Simulation summary

At the r²SCAN level, Al5P3Sb2 (space group R3m) (-3% biaxial strain in the (10-10) plane) shows a cell volume per atom of 23 A^3/atom.
According to PET-OMat-S (machine-learned potential), NdInOSe2 (space group P4/nmm) (at 1.5 GPa) has a cell volume per atom of 22 A^3/atom.
According to r²SCAN+rVV10, elpasolite Cs2NaSmCl6 has a cell volume per atom of 31 A^3/atom.
At the GGA-PBEsol level, Ga2Al4N3As3 (space group No. 156) (+0.8% axial strain in the [1-100] direction) shows a cell volume per atom of 16 A^3/atom.